Calculated properties

MoRu6Co3 (P3m1), substitutional Au impurity at the Ru site (site 4 of 6), dopant: Au, 16.7%; rVV10; density of states within about 0.4 eV of the Fermi level: 1.094 states/eV per atom; spin polarisation near the Fermi level: -6.81 %; net spin moment of the cell: 3.457 μB; largest spin moment on one atom: 1.356 μB
Sc4SiPS2 (Fmmm); BEEF-vdW; density of states within about 0.4 eV of the Fermi level: 0.288 states/eV per atom